formula; space group; method; result
Nb5Mo4Co; P4/mmm; r2SCAN; "conventional cell volume 163.1 Å³; number of atoms in the cell 10; volume per atom 16.31 Å³"
La3AsS3; Cc; r2SCAN+rVV10; "conventional cell volume 688.5 Å³; number of atoms in the cell 28"
LiIBr2; P63/mmc; MACE-MPA-0 (machine-learned potential); conventional cell volume (Z = 2) 247.8 Å³
Al5InGa2N2As6; Pm; PET-MAD-S 1.6 (machine-learned potential); "conventional cell volume 314.0 Å³; number of formula units Z 1"